We ran SevenNet-l3i5 (machine-learned potential) on CaMnO3 [Pnma] (remark: not the ground state) and found that its volume of the conventional unit cell (20 atoms) is 218.3 Å³.
We ran vdW-DF2 on B2 MgAg [Pm-3m] and found that its volume of the conventional unit cell (Z = 1) is 39.54 Å³.
When Ni [Fm-3m, No. 225] is calculated with DFT (PBE), the volume of the conventional unit cell is 43.49 Å³ and the number of atoms in the cell is 4.
When InNa7O4 [Cmmm] is calculated with DFT (PBE), the volume of the conventional unit cell is 429.5 Å³, the number of formula units Z is 2 and the volume per atom is 17.90 Å³.
When Ru5Al [P-6m2] is calculated with MACE-MPA-0 (machine-learned potential), the volume of the conventional unit cell is 83.66 Å³ and the number of formula units Z is 1.
We ran r2SCAN meta-GGA on EuIr2B2 [Fddd, No. 70] and found that its volume of the conventional unit cell is 600.8 Å³ and its number of formula units Z is 8.
We ran r2SCAN+D3(BJ) on SnZnO2 [P4mm] and found that its volume of the conventional unit cell (12 atoms) is 199.1 Å³ and its volume per atom is 16.59 Å³.
We ran DFT (PBEsol) on Au2AgGa [Pmma] and found that its volume of the conventional unit cell (Z = 2) is 136.3 Å³.